Compound; Space group; System; measured; Method; Remark; Result
Sn2Zr3Se8; C2/m; (110) surface, 13.3 Å film; -; HISS; -; surface ionisation energy 5.83 eV
Y2CdS4; I-4m2; (001) surface; -; r2SCAN+rVV10; -; surface ionisation energy 6.16 eV
MnCaCl4; -; two-dimensional crystal; -; DFT-LDA; -; ionisation energy 6.86 eV
SiSeS; Ima2, orthorhombic; (010) face, terminated by Se over S, from the bulk band edges; -; r2SCAN+rVV10; -; surface ionisation energy 6.13 eV
double perovskite CrCa2SbO6; -; (001) face, terminated by 2 O over CrSb, from the bulk band edges; -; HSE; -; surface ionisation energy 6.44 eV
AcOH; R-3m, rhombohedral; (10-10) face, 4.8 Å thick; -; GGA-PBEsol; -; surface ionisation energy 3.70 eV
HgCu2O4; I4_1/amd, tetragonal; (001) face, terminated by a half-occupied layer of Hg over 2 O, from the bulk band edges; -; HSE; -; surface ionisation energy 6.69 eV
LaScP2O8; P-3m1, trigonal; (0001) face, terminated by a half-occupied layer of LaO2 over P, from the bulk band edges; -; r²SCAN; -; surface ionisation energy 5.35 eV
In2CuAgTe2Se2; C2, monoclinic; (110) face, terminated by Te over In, from the bulk band edges; -; HSE; -; surface ionisation energy 5.42 eV
Ni2Ge3O8; C2/m, monoclinic; (100) face, terminated by Ni over 2 O, from the bulk band edges; -; r2SCAN+U; -; surface ionisation energy 5.82 eV
spinel MgRh2O4; Fd-3m; (110) surface, ending in half a plane of O over half a plane of Rh, half a plane of O and MgRhO2, from the bulk band edges; -; HSE; -; surface ionisation energy 6.47 eV
PdRb2O2; Cmc2_1, orthorhombic; (010) face, 22.3 Å thick; -; WC; -; surface ionisation energy 1.35 eV
AlGaAg2S4; I-4, tetragonal; (101) face, terminated by Ag over S, Ag, S and Al, from the bulk band edges; -; HSE; -; surface ionisation energy 6.44 eV
TeSe2; R-3m, rhombohedral; (0001) face, terminated by Se over Te, from the bulk band edges; -; r2SCAN+rVV10; -; surface ionisation energy 5.56 eV
Pt3MnO8; -; neutral Pt vacancy in a sheet, simulation box of 36 atoms; -; r2SCAN+rVV10; not the ground state; ionisation energy 7.64 eV
Hg3Cd2Te5; Imm2, orthorhombic; (100) face, 9.2 Å thick; -; PBEsol+D3; -; surface ionisation energy 5.07 eV
La4Ti3O12; R-3; (01-12) surface, ending in O over Ti, from the bulk band edges; -; r²SCAN; -; surface ionisation energy 6.29 eV
CaGeO3 perovskite; Pnma, orthorhombic; (001) face, 5.3 Å thick; -; HISS; -; surface ionisation energy 6.80 eV
α-CsCl; Pm-3m; (211) surface, ending in CsCl over CsCl, from the bulk band edges; CsCl (Pm-3m): surface ionisation energy = 7.71 eV (photoelectric threshold); HSE; -; surface ionisation energy 6.62 eV
Zn3CdSe4; Amm2, orthorhombic; (010) face, terminated by CdZnSe2 over Se, from the bulk band edges; -; HSE; -; surface ionisation energy 6.13 eV
β′-MoO3; -; (001) face, terminated by a half-occupied layer of O over Mo2O3, O, O, Mo2O3 and 4 O, from the bulk band edges; MoO3 (Pnma): surface ionisation energy = 9.5 eV; r²SCAN; -; surface ionisation energy 8.18 eV
ZrMg6O8; Fm-3m, cubic; (100) face, terminated by Mg2ZrO4 over O, from the bulk band edges; -; HSE; -; surface ionisation energy 5.97 eV
Mg4TeSe2S; P-4m2; (001) surface, ending in half a plane of Te over Mg, from the bulk band edges; -; HSE; -; surface ionisation energy 7.45 eV
V4Li2O11; P-1, triclinic; (100) face; -; r2SCAN+U+rVV10; -; surface ionisation energy 8.16 eV